Computed values

DFT (LDA) run on ZnScGaC2 (P-4m2) finished: conventional cell volume (5 atoms) = 66.03 Å³
DFT (LDA) run on KNa2Cl3 (Immm) finished: volume of the conventional unit cell (12 atoms) = 277.0 Å³